monolayer ZrNCl stacked on monolayer MoSi2N4 was studied in r2SCAN+rVV10, where its Eb equals 16.6 meV/Å^2, its interlayer spacing equals 3.27 angstrom and its interface dipole equals 0.00852 eV.

Ba1 Ho2 O5 Zn1 [No. 62] was studied in r²SCAN (remark: without LO-TO splitting), where its ω_max(Γ) equals 610 cm-1.

Within HSE, C6 N16 [No. 176] is found to have a computed energy gap of 3.74 eV.

Within r²SCAN, C1 Ga2 Zr6 [No. 14] is found to have a DOS at EF of 0.79 per eV per atom.

Within r²SCAN, Ca1 S2 Y1 [No. 123] is found to have an average Bader charge of Ca of 1.44 e, an average Bader charge of Y of 1.80 e and an average Bader charge of S of -1.62 e.

Ca1 Ga3 O7 Y1 [No. 35] was studied in r2SCAN + spin-orbit coupling, where its r2SCAN band gap with spin-orbit coupling equals 3.89 eV.

Y6Pt13Ga4 [Im-3m] was studied in r²SCAN, where its computed energy gap equals 0.00 eV.

Within r²SCAN, Y3AuO [Cmcm] is found to have an elastic constant C11 of 152 GPa, an elastic constant C12 of 66.0 GPa, an elastic constant C13 of 65.6 GPa, an elastic constant C22 of 139 GPa, an elastic constant C23 of 62.6 GPa and an elastic constant C33 of 135 GPa.

The tungsten-strontium pair (W_Hf–Sr_Hf) in Hf1 O4 Zr1 [No. 7] (compositionally ordered alloy) was studied in PBE0 (remark: some electrons of Sr_Hf–W_Hf(-6) may be the host's own; Sr_Hf–W_Hf(-6) may not be converged; some electrons of W_Hf(-4) may be the host's own), where its binding energy ((Sr_Hf-W_Hf) (q = -6) formed from Sr_Hf (q = -2) + W_Hf (q = -4), energy released on pairing) equals -0.58 eV.

Within HSE, K3ScSb2Se6 [C2/m] is found to have a computed minimum direct energy gap of 1.87 eV, a bandgap calculated with spin–orbit coupling (SOC) of 1.74 eV and a computed lowest direct energy gap with spin–orbit effects of 1.81 eV.

Within r2SCAN+rVV10, Hf2SSe3 [P-1] (on the lattice of Ti2SSe3) is found to have an average nearest-neighbor distance of 2.549 angstrom and a mean bond length between the Hf site and its 6 nearest neighbours of 2.587 angstrom.

Within r²SCAN, Fe1 Pa1 Si1 [No. 63] is found to have a lightness in the CIE L*a*b* color space of 78, an a* (CIELAB colour) of 0.00, a CIELAB b* (+ yellow, − blue) of 0.00 and a chroma (C*ab) of 0.00.